DFT results

compound & space group & method & result \\
\hline
Mg4NiCu & P4/mcc & r2SCAN & interband ε_2 at 0.5 eV 105; interband ε_2 at 0.75 eV 49; interband ε_2 at 1 eV 30; interband ε_2 at 1.25 eV 30; interband ε_2 at 1.5 eV 20; interband ε_2 at 2 eV 15 \\
Ta4SnC2As & P-6m2 & r2SCAN & interband ε_2 at 0.5 eV 54; interband ε_2 at 0.75 eV 50; interband ε_2 at 1 eV 37; interband ε_2 at 1.25 eV 25; interband ε_2 at 1.5 eV 29; interband ε_2 at 2 eV 19 \\
Sn4In2Ir4Ca & I-42m & r2SCAN & interband ε_2 at 0.5 eV 5.4; interband ε_2 at 0.75 eV 6.0; interband ε_2 at 1 eV 9.7; interband ε_2 at 1.25 eV 11; interband ε_2 at 1.5 eV 12; interband ε_2 at 2 eV 13 \\
Bi4MgBa2Li3 & P-4m2 & r²SCAN+rVV10 & interband ε_2 at 3 eV 17; interband ε_2 at 5 eV 5.7 \\
ZnMg2 & I4/mcm & r2SCAN & interband ε_2 at 0.5 eV 96; interband ε_2 at 0.75 eV 87; interband ε_2 at 1 eV 66; interband ε_2 at 1.25 eV 42; interband ε_2 at 1.5 eV 26; interband ε_2 at 2 eV 15 \\
PdNbZrHf & P4mm & r2SCAN & interband ε_2 at 0.5 eV 71; interband ε_2 at 0.75 eV 66; interband ε_2 at 1 eV 50; interband ε_2 at 1.25 eV 36; interband ε_2 at 1.5 eV 28; interband ε_2 at 2 eV 22 \\
Zn6Mg3Ba2 & Cmmm & r2SCAN & interband ε_2 at 3 eV 5.6; interband ε_2 at 5 eV 3.7 \\
AuCoSe2 & P63/mmc & r2SCAN & interband ε_2 at 3 eV 8.1; interband ε_2 at 5 eV 6.8 \\
Mo2Ta5 & P-1 & r2SCAN & interband ε_2 at 0.5 eV 92; interband ε_2 at 0.75 eV 40; interband ε_2 at 1 eV 25; interband ε_2 at 1.25 eV 18; interband ε_2 at 1.5 eV 17; interband ε_2 at 2 eV 20 \\
Y2MnFe & R3m & r²SCAN+rVV10 & interband ε_2 at 0.5 eV 60; interband ε_2 at 0.75 eV 30; interband ε_2 at 1 eV 24; interband ε_2 at 1.25 eV 24; interband ε_2 at 1.5 eV 25; interband ε_2 at 2 eV 15 \\
Cu2ErGe2 & I4/mmm & r2SCAN & interband ε_2 at 3 eV 13; interband ε_2 at 5 eV 10 \\
YGeSi & Cmcm & r2SCAN & interband ε_2 at 0.5 eV 56; interband ε_2 at 0.75 eV 30; interband ε_2 at 1 eV 22; interband ε_2 at 1.25 eV 18; interband ε_2 at 1.5 eV 19; interband ε_2 at 2 eV 14 \\
Pb2Tl2Hg & I4/mmm & r2SCAN & interband ε_2 at 3 eV 9.6; interband ε_2 at 5 eV 2.7 \\
Pd3BiO6 & Cmmm & r2SCAN & interband ε_2 at 3 eV 10; interband ε_2 at 5 eV 6.4 \\
MgAuZn & Cmcm & r2SCAN & interband ε_2 at 0.5 eV 84; interband ε_2 at 0.75 eV 36; interband ε_2 at 1 eV 24; interband ε_2 at 1.25 eV 16; interband ε_2 at 1.5 eV 14; interband ε_2 at 2 eV 22 \\
Ga3PdCa2 & Cm & r2SCAN & interband ε_2 at 3 eV 10; interband ε_2 at 5 eV 5.4 \\